Simulation summary

MgZnO2 in I-42d
functional: DFT-r2SCAN
shear modulus: 45.4 GPa
Young's modulus: 123 GPa
Poisson ratio: 0.35
density: 4.28 g/cm³
hydrostatic bulk modulus: 137 GPa
universal anisotropy index: 2.3

Ta8Nb8InSe7 in #99
functional: r2SCAN+rVV10
shear modulus: 61 GPa
Young's modulus: 154 GPa

NbSi4N7 in #216
functional: DFT-r2SCAN
shear modulus: 129 GPa
Young's modulus: 326 GPa

Co2CuGe2 in #187
functional: DFT-r2SCAN
shear modulus: 56 GPa
Young's modulus: 148 GPa

half-Heusler MgCuSn
functional: DFT-PBEsol
shear modulus: 39 GPa
Young's modulus: 100 GPa

Ba3TeO6 (barium orthotellurate) in #148
functional: DFT-r2SCAN
shear modulus: 21.6 GPa
Young's modulus: 59.6 GPa
Poisson ratio: 0.38
density: 5.63 g/cm³
hydrostatic bulk modulus: 82.9 GPa
universal anisotropy index: 0.57

Ni2Co3Te8 in #164
functional: DFT-r2SCAN
shear modulus: 35 GPa
Young's modulus: 89 GPa

MgMnV(BO3)2 in #34
functional: DFT-r2SCAN
shear modulus: 65 GPa

B1 barium telluride
functional: r2SCAN+rVV10
shear modulus: 18.7 GPa
Young's modulus: 47.0 GPa
Poisson ratio: 0.26
density: 5.10 g/cm³
hydrostatic bulk modulus: 32.5 GPa
universal anisotropy index: 1.6
measured: density = 5.13 g/cm³ (298 K), bulk modulus = 29.4 GPa (high-pressure x-ray diffraction)

Rb3Au3Sb2 in #166
functional: DFT-r2SCAN
shear modulus: 8 GPa
Young's modulus: 21 GPa

Tl2TcCl6 in #225
functional: DFT-r2SCAN
shear modulus: 9 GPa
Young's modulus: 24 GPa

CrIr2Zn in #123
functional: DFT-r2SCAN
shear modulus: 110 GPa
Young's modulus: 286 GPa
Poisson ratio: 0.30
density: 15.3 g/cm³
hydrostatic bulk modulus: 233 GPa
universal anisotropy index: 1.2

C5H8LiNO4 in #1
functional: r2SCAN+rVV10
shear modulus: 14.7 GPa
Young's modulus: 38.5 GPa
Poisson ratio: 0.32
density: 1.66 g/cm³
hydrostatic bulk modulus: 30.8 GPa
universal anisotropy index: 2.0

Ni3P in I-4
functional: DFT-r2SCAN
shear modulus: 63.1 GPa
Young's modulus: 173 GPa
Poisson ratio: 0.37
density: 8.08 g/cm³
hydrostatic bulk modulus: 221 GPa
universal anisotropy index: 0.20
measured: density = 7.9 g/cm³ (pycnometry), bulk modulus = 195 GPa (schreibersite, 298 K, isothermal, third-order Birch-Murnaghan fit, powder and single-crystal data, synchrotron XRD compression)

LuPt2CdBi2 in #122
functional: r2SCAN+rVV10
shear modulus: 35 GPa
Young's modulus: 95 GPa

Y2PtSi in #38
functional: DFT-r2SCAN
shear modulus: 43 GPa
Young's modulus: 112 GPa

Hf2CuAl3 in R-3m
functional: DFT-r2SCAN
shear modulus: 96.9 GPa
Young's modulus: 234 GPa
Poisson ratio: 0.21
density: 8.46 g/cm³
hydrostatic bulk modulus: 134 GPa
universal anisotropy index: 0.03

TiFeGe in #62
functional: DFT-r2SCAN
shear modulus: 78.5 GPa
Young's modulus: 199 GPa
Poisson ratio: 0.27
density: 6.83 g/cm³
hydrostatic bulk modulus: 142 GPa
universal anisotropy index: 1.3

Fe3GaRh2O9 in #193
functional: r2SCAN+U
shear modulus: 84 GPa
Young's modulus: 222 GPa

ZnBe3Se4 in #215
functional: DFT-r2SCAN
shear modulus: 47.2 GPa
Young's modulus: 117 GPa
Poisson ratio: 0.24
density: 4.57 g/cm³
hydrostatic bulk modulus: 75.7 GPa
universal anisotropy index: 0.41

ZrFe5 in P6/mmm
functional: DFT-r2SCAN
shear modulus: 85.0 GPa
Young's modulus: 215 GPa
Poisson ratio: 0.26
density: 7.39 g/cm³
hydrostatic bulk modulus: 151 GPa
universal anisotropy index: 0.08

LiBiS2 in #166
functional: r2SCAN+rVV10
shear modulus: 29 GPa
Young's modulus: 72 GPa

LiV4C4 in I4/mmm
functional: DFT-r2SCAN
shear modulus: 114 GPa
Young's modulus: 284 GPa

O3-sodium ferrite
functional: r2SCAN+U
shear modulus: 81 GPa
Young's modulus: 200 GPa

alpha-uranium(VI) oxide in #164
functional: r2SCAN+rVV10
shear modulus: 55 GPa
Young's modulus: 152 GPa

CaMgSn2As4 in I-4
functional: r2SCAN+rVV10
shear modulus: 14 GPa
Young's modulus: 37 GPa

Sc6Bi2As in #189
functional: DFT-r2SCAN
shear modulus: 49.8 GPa
Young's modulus: 123 GPa
Poisson ratio: 0.24
density: 6.14 g/cm³
hydrostatic bulk modulus: 77.4 GPa
universal anisotropy index: 0.06

LiSr3AuO6 in R-3c
functional: DFT-r2SCAN
shear modulus: 55.3 GPa
Young's modulus: 141 GPa
Poisson ratio: 0.27
density: 6.19 g/cm³
hydrostatic bulk modulus: 102 GPa
universal anisotropy index: 0.10

NiGeP in Pmn21
functional: DFT-r2SCAN
shear modulus: 87.9 GPa
Young's modulus: 216 GPa
Poisson ratio: 0.23
density: 6.23 g/cm³
hydrostatic bulk modulus: 128 GPa
universal anisotropy index: 1.4

CuSbTe in #62
functional: DFT-r2SCAN
shear modulus: 23 GPa
Young's modulus: 61 GPa

monoclinic InPO4·2H2O
functional: DFT-r2SCAN
shear modulus: 29.5 GPa
Young's modulus: 75.5 GPa
Poisson ratio: 0.28
density: 3.30 g/cm³
hydrostatic bulk modulus: 54.5 GPa
universal anisotropy index: 0.96
measured: density = 3.3 g/cm³ (β, monoclinic, calculated from X-ray cell)

ZrF4 in P21/c
functional: DFT-r2SCAN
shear modulus: 42 GPa
Young's modulus: 112 GPa